Simulation summary

compound & space group & functional & result \\
\hline
monoclinic YBiS₃ & P2₁/m & r²SCAN shifted to the HSE06 gap + SOC & refractive index in the long-wavelength limit 2.79; high-frequency dielectric constant ε_∞ 7.81; index of refraction n for 589 nm light 3.26; birefringence in the long-wavelength limit 0.295; birefringence Δn at 589 nm 0.575; direct absorption onset at α = 1 μm⁻¹ 2.18 eV \\
tetragonal MgRhIr₂B & P4/mmm & DFT-r2SCAN & principal component of the electric field gradient at the magnesium site -0.33 ×10²¹ V/m²; electric field gradient asymmetry η at the magnesium nucleus 0.00; unsigned quadrupole coupling constant (QCC) of Mg 1.57 MHz; highest NQR transition frequency for Mg 0.472 MHz; electric field gradient asymmetry η at the rhodium nucleus 0.00 \\